{"formula": "β-Cu2As2O7", "xc": "GW (G0W0@r2SCAN)", "VBM quasiparticle weight Z": 0.66, "quasiparticle residue at the bottom of the conduction band": 0.65}
{"formula": "V2O3 (vanadium oxide)", "sg": "C2/c", "xc": "GW (G0W0@r2SCAN)", "VBM quasiparticle weight Z": 0.62, "quasiparticle residue at the bottom of the conduction band": 0.65}
{"formula": "stannite ZnCu2GeSe4", "sg": "I-42m", "xc": "GW (G0W0@HSE06)", "VBM quasiparticle weight Z": 0.74, "quasiparticle residue at the bottom of the conduction band": 0.78}
{"formula": "rhombohedral LaOF", "sg": "R-3m", "xc": "GW (G0W0@r2SCAN)", "VBM quasiparticle weight Z": 0.77, "quasiparticle residue at the bottom of the conduction band": 0.82}
{"formula": "Ta2RuO7F", "sg": "Cmmm", "xc": "GW (G0W0@r2SCAN)", "VBM quasiparticle weight Z": 0.70, "quasiparticle residue at the bottom of the conduction band": 0.69}
{"formula": "La2SiO4(CO3)", "sg": "P-1", "xc": "GW (G0W0@r2SCAN)", "VBM quasiparticle weight Z": 0.79, "quasiparticle residue at the bottom of the conduction band": 0.84}